{"formula": "rhombohedral RaSrO2", "sg": "R-3m, #166", "xc": "r²SCAN", "electrons per atom (filled shells, O 2p)": 5.4, "band centre from the valence band top (filled shells, O 2p) [eV]": -0.74}
{"formula": "ScZrIr6", "sg": "P4/mmm", "xc": "r²SCAN", "states at the Fermi level per eV per atom of its element (Sc 3d)": 0.61, "states at the Fermi level per eV per atom of its element (Zr 4d)": 0.67, "states at the Fermi level per eV per atom of its element (Ir 5d)": 0.87}
{"formula": "Cr3Ga/Si(100) contact", "xc": "r²SCAN with HSE06 band edges", "remark": "this method failed its lab check", "electron barrier [eV]": 0.55, "hole barrier [eV]": 0.57}
{"formula": "monoclinic Tl2ThI4Br2", "sg": "C2/m, #12", "xc": "r²SCAN shifted to the HSE06 gap+SOC", "onset of direct absorption at 1 per μm [eV]": 3.43, "calculated onset above band gap [eV]": 0.24, "onset of direct absorption at 10 per μm [eV]": 3.81, "direct absorption at 589 nm [per μm]": 0.00, "efficiency of an ideal solar cell 0.5 μm thick by direct absorption [%]": 1.5}